DFT results

| Formula | Space group | Case | Functional | Remark | Average ε_∞ | Average lattice thermal conductivity at 300 K [W/mK] | Lattice thermal conductivity perpendicular to the c axis at 300 K [W/mK] | c-axis component of the lattice thermal conductivity tensor at 300 K [W/mK] | Mean κ_lat of the monoisotopic crystal at T = 300 K [W/mK] | Static refractive index n(0) averaged over directions |
|---|---|---|---|---|---|---|---|---|---|---|
| ordered Sc0.5In0.5N | P4/mmm | ε_biax = -2% in the (001) plane | PBEsol | doubtful | 10.63 | 18.23 | 21.22 | 12.24 | 18.25 | 3.260 |